First-principles data

compound & space group & functional & quasi-particle pole strength at the valence band top & CBM quasiparticle weight Z \\
\hline
SrAg$_2$GeS$_4$ & I222 & GW (G0W0 from r2SCAN) & 0.77 & 0.80 \\
Ag2 Hg1 Se2 Sn1 Te2 & C2 & GW (G0W0 from HSE06) & 0.72 & 0.74 \\
LaMoO$_4$ & C2/c & GW (G0W0 from r2SCAN) & 0.74 & 0.76 \\
ErCuS$_2$ & Pnma & GW (G0W0 from r2SCAN) & 0.72 & 0.79 \\